Computed values

At the r2SCAN+rVV10 level, the cubic CuI(111)A/rhombohedral Al2O3(0001) interface, lattice match 2 shows an ideal work of separation of 0.557 J/m^2, a shortest interfacial contact distance of 2.05 Å and an interface dipole barrier of 0.540 eV.
At the r2SCAN+rVV10 level, the cubic Fe(110)/perovskite CaSnO3(001) interface, lattice match 2 (remark: this method failed a lab check: work of separation) shows an ideal work of separation of 2.61 J/m^2.
According to r2SCAN+rVV10, the cubic PbS(111)/orthorhombic FeP2(010) interface has an ideal work of separation of 0.426 J/m^2, a shortest interfacial contact distance of 2.84 Å and an interface dipole barrier of -1.20 eV.
At the r2SCAN+rVV10 level, the tetragonal MgF2(110)/rhombohedral NaRhO2(10-14) interface shows an ideal work of separation of 1.00 J/m^2, a shortest interfacial contact distance of 2.11 Å and an interface dipole barrier of 1.35 eV.
According to r2SCAN+rVV10, P3121 BiPO4(0001) on P-3m1 La2O2Se(0001) has an ideal work of separation of 0.81 J/m^2, a shortest interfacial contact distance of 2.06 Å and an interface dipole barrier of 0.22 eV.
At the r2SCAN+rVV10 level, the L21 Co2MnAl(111)/orthorhombic HfTe5(010) interface shows an ideal work of separation of 2.21 J/m^2, a shortest interfacial contact distance of 2.47 Å and a contact potential difference (CPD) of -0.30 eV.
At the r2SCAN+rVV10 level, the bcc Li(111)/L10 NbIr(101) interface shows an ideal work of separation of 2.10 J/m^2, a shortest interfacial contact distance of 2.57 Å and a contact potential difference (CPD) of -1.49 eV.
According to r2SCAN+rVV10, the cubic V3Sn(110)/cubic AlAs(110) interface (remark: this method failed a lab check: work of separation) has an ideal work of separation of 3.44 J/m^2.
According to r2SCAN+rVV10, a film of W(110) on WSi-terminated W5Si3(110) has an ideal work of separation of 5.18 J/m^2, a work of adhesion (capped at twice the metal surface energy) of 5.18 J/m^2, an equilibrium contact angle of 71 deg and an interlayer distance at the interface of 2.03 Å.
According to r2SCAN+rVV10, the tetragonal Pb2ZrTiO6(110) [perovskite (100)]/trigonal Te(10-10) interface has an ideal work of separation of 0.45 J/m^2, a shortest interfacial contact distance of 2.45 Å and an interface dipole barrier of -0.03 eV.
According to r2SCAN+rVV10, a film of Mg(0001) on Re-terminated ReB2(0001) has an ideal work of separation of 2.66 J/m^2, a work of adhesion (capped at twice the metal surface energy) of 1.33 J/m^2, an equilibrium contact angle of 0 deg and an interlayer distance at the interface of 2.39 Å.
According to r2SCAN+rVV10, the orthorhombic Sb2S3(100)/tetragonal Si3Ge(112) [diamond structure (110)] interface has an ideal work of separation of 1.13 J/m^2, a shortest interfacial contact distance of 2.15 Å and an interface dipole barrier of -0.48 eV.
According to r2SCAN+rVV10, P-3m1 CaZn2P2(0001) on P2/c GdTaO4(010) has an ideal work of separation of 0.766 J/m^2, a shortest interfacial contact distance of 2.10 Å and an interface dipole barrier of 0.750 eV.
At the r2SCAN+rVV10 level, a film of Ag(111) on N-terminated MoN(11−20) shows an ideal work of separation of 1.07 J/m^2, a work of adhesion (capped at twice the metal surface energy) of 1.07 J/m^2, an equilibrium contact angle of 98 deg and an interlayer distance at the interface of 1.63 Å.
According to r2SCAN+rVV10, the tetragonal ZnGeAs2(110)/cubic SrTe(100) interface has an ideal work of separation of 0.390 J/m^2, a shortest interfacial contact distance of 2.69 Å and an interface dipole barrier of 1.36 eV.
At the r2SCAN+rVV10 level, the orthorhombic PtGeSe(100)/cubic Si(100) interface, lattice match 2 shows an ideal work of separation of 2.15 J/m^2, a shortest interfacial contact distance of 2.33 Å and an interface dipole barrier of 0.0970 eV.
At the r2SCAN+rVV10 level, F-43m InSb(110) on Fm-3m Na2O(110) shows an ideal work of separation of 0.79 J/m^2, a shortest interfacial contact distance of 2.10 Å and an interface dipole barrier of 1.96 eV.
At the r2SCAN+rVV10 level, the cubic LaH2(110)/Td-TaIrTe4(001) interface shows an ideal work of separation of 0.95 J/m^2, a shortest interfacial contact distance of 3.07 Å and a contact potential difference (CPD) of -2.73 eV.
According to r2SCAN+rVV10, Fm-3m TiC(100) on Fm-3m LiBr(100) (remark: this method failed a lab check: work of separation) has an ideal work of separation of 0.33 J/m^2.
According to r2SCAN+rVV10, the cubic RbBr(100)/cubic MgTe2(100) interface has an ideal work of separation of 0.231 J/m^2, a shortest interfacial contact distance of 3.60 Å and an interface dipole barrier of -0.796 eV.
According to r2SCAN+rVV10, the SiC(110) (F-43m)/tetragonal Ga2Te5(100) interface has an ideal work of separation of 1.03 J/m^2, a shortest interfacial contact distance of 2.04 Å and an interface dipole barrier of 0.03 eV.
At the r2SCAN+rVV10 level, the cubic NaBr(100)/chalcopyrite CuAlTe2(110) interface, lattice match 2 shows an ideal work of separation of 0.254 J/m^2, a shortest interfacial contact distance of 2.49 Å and an interface dipole barrier of -1.67 eV.
According to r2SCAN+rVV10, the rocksaline MgMoN2(0001)/hexagonal ZnO(11-20) interface has an ideal work of separation of 2.08 J/m^2 and a shortest interfacial contact distance of 1.93 Å.
According to r2SCAN+rVV10, the tetragonal BaS3(001)/cubic BaTe(100) interface has an ideal work of separation of 0.37 J/m^2, a shortest interfacial contact distance of 3.15 Å and an interface dipole barrier of 0.15 eV.
According to r2SCAN+rVV10, the hexagonal BeO(10-10)/tetragonal FeGa3(111) interface has an ideal work of separation of 0.66 J/m^2, a shortest interfacial contact distance of 2.02 Å and an interface dipole barrier of -0.29 eV.
At the r2SCAN+rVV10 level, the cubic CoSi(100)/fcc Pt(100) interface shows an ideal work of separation of 4.39 J/m^2, a shortest interfacial contact distance of 2.25 Å and a contact potential difference (CPD) of -1.22 eV.
According to r2SCAN+rVV10, the marcasite-type NiSb2(101)/monoclinic Ni5Ge3(100) interface has an ideal work of separation of 2.29 J/m^2, a shortest interfacial contact distance of 2.42 Å and a contact potential difference (CPD) of -0.17 eV.
At the r2SCAN+rVV10 level, the cubic LaMg2(110)/β-Ta2N(10-10) interface, lattice match 3 shows an ideal work of separation of 2.95 J/m^2, a shortest interfacial contact distance of 2.13 Å and a contact potential difference (CPD) of -0.710 eV.
At the r2SCAN+rVV10 level, the cubic ZnS(100)/orthorhombic SrCO3(101) interface shows an ideal work of separation of 0.798 J/m^2, a shortest interfacial contact distance of 2.01 Å and an interface dipole barrier of 1.39 eV.
At the r2SCAN+rVV10 level, the orthorhombic SrSn(001)/hexagonal MoS2(0001) interface, lattice match 2 (remark: this method failed a lab check: work of separation) shows an ideal work of separation of 0.563 J/m^2.
According to r2SCAN+rVV10, the rhombohedral BaTiO3(11-20)/cubic OsSi(110) interface has an ideal work of separation of 1.77 J/m^2, a shortest interfacial contact distance of 1.65 Å and an interface dipole barrier of -1.62 eV.
At the r2SCAN+rVV10 level, the fcc Ag(100)/stannite Cu2CdGeTe4(001) interface (remark: this method failed a lab check: work of separation) shows an ideal work of separation of 1.02 J/m^2.